r2SCAN+rVV10 and r2SCAN predicts that Tl3VSe4 [I-43m, No. 217] has a largest harvesting figure of 4.8 GPa.